Simulation summary

Ba3TaAs3O (space group No. 62) by r2SCAN+rVV10 => hull distance 0.0 meV atom⁻¹, cohesive energy of the solid 5.08 eV per atom, theoretical density 5.47 g/cm^3, formation energy per atom including spin-orbit coupling -1.703 eV per atom
P63/mmc Mg(0001) on R-3m NaYS2(10-14) by r2SCAN+rVV10 => shortest film–substrate distance 2.58 Å, interfacial dipole 0.701 eV
SnV4Se8 (space group No. 216) by r2SCAN+SOC => spin magnetization 0.31 T
lutetium sulfide (space group No. 70), with the lattice vectors of Y2S3 by DFT (PBEsol) => lowest optical phonon frequency at Γ (imaginary shown as negative) 41.17 cm-1, average electronic part of the relative permittivity 6.194, long-wavelength refractive index n∞ averaged over polarisation directions 2.489